Computed values

Cu3NbO4 [I-42m] was studied in r2SCAN + spin-orbit coupling (remark: The undoped crystal's own electrons and holes change the coefficient by 10 μV/K or more up to 10²¹ per cm³ at 300 K, up to 10²¹ at 600 K and up to 10²¹ at 900 K, and the second set's often at heavier doping and lower temperature too. Those values, of which some even have their sign reversed, hang on the overlap, and on giving electrons and holes the same relaxation time. r2SCAN can close a real gap. HSE06 gives these bands a gap of 1.35 eV), where its S_undoped(300 K) equals -39 μV/K, its S_undoped(600 K) equals -71 μV/K and its S_undoped(900 K) equals -85 μV/K.
orthorhombic cobalt boride CoB [Pnma] was studied in r2SCAN + spin-orbit coupling (remark: The undoped crystal's own electrons and holes change the coefficient by 10 μV/K or more up to 10²¹ per cm³ at 300 K, up to 10²¹ at 600 K and up to 10²¹ at 900 K, and the second set's often at heavier doping and lower temperature too. Those values, of which some even have their sign reversed, hang on the overlap, and on giving electrons and holes the same relaxation time. r2SCAN can close a real gap. HSE06 gives these bands a gap of 0.11 eV), where its S_undoped(300 K) equals 3 μV/K, its S_undoped(600 K) equals -9 μV/K and its S_undoped(900 K) equals -26 μV/K.
Within r2SCAN + spin-orbit coupling, PdSi3P2 [P1] (remark: The undoped crystal's own electrons and holes change the coefficient by 10 μV/K or more up to 10¹⁸ per cm³ at 300 K, up to 10¹⁹ at 600 K and up to 10²⁰ at 900 K, and the second set's often at heavier doping and lower temperature too. Those values, of which some even have their sign reversed, hang on the gap, and on giving electrons and holes the same relaxation time. r2SCAN usually makes a gap too narrow. HSE06 gives these bands a gap of 0.35 eV) is found to have an intrinsic Seebeck coefficient along the least conductive principal axis at 300 K of 143 μV/K, an intrinsic Seebeck coefficient along the least conductive principal axis at 600 K of 120 μV/K and an intrinsic Seebeck coefficient along the least conductive principal axis at 900 K of 7 μV/K.
monoclinic Hg2Ge2AsP3 [C2] was studied in r2SCAN + spin-orbit coupling (remark: The undoped crystal's own electrons and holes change the coefficient by 10 μV/K or more up to 10¹⁸ per cm³ at 300 K, up to 10¹⁹ at 600 K and up to 10¹⁹ at 900 K, and the second set's often at heavier doping and lower temperature too. Those values, of which some even have their sign reversed, hang on the gap, and on giving electrons and holes the same relaxation time. r2SCAN usually makes a gap too narrow. HSE06 gives these bands a gap of 0.49 eV), where its S_undoped(300 K) equals -116 μV/K, its S_undoped(600 K) equals -80 μV/K and its S_undoped(900 K) equals -65 μV/K.
Cs2PtC2 [P-3m1] was studied in HSE06 + spin-orbit coupling, where its S_undoped(900 K) equals 23 μV/K.
Within HSE06 + spin-orbit coupling, monoclinic Cu2ZnGeTe3S [Cm] is found to have a S_undoped(300 K) of -101 μV/K, a S_undoped(600 K) of -82 μV/K and a S_undoped(900 K) of -67 μV/K.
tetradymite-type Sb2Te2Se was studied in HSE06 + spin-orbit coupling, where its S_undoped(300 K) equals -27 μV/K.
rhombohedral yttrium indium zirconium selenide Y3In3ZrSe8 [R-3m] was studied in r2SCAN + spin-orbit coupling (remark: The undoped crystal's own electrons and holes change the coefficient by 10 μV/K or more up to 10¹⁸ per cm³ at 300 K, up to 10¹⁹ at 600 K and up to 10¹⁹ at 900 K, and the second set's often at heavier doping and lower temperature too. Those values hang on the gap, and on giving electrons and holes the same relaxation time. r2SCAN usually makes a gap too narrow. HSE06 gives these bands a gap of 0.48 eV), where its S_undoped(300 K) equals 180 μV/K, its S_undoped(600 K) equals 117 μV/K and its S_undoped(900 K) equals 99 μV/K.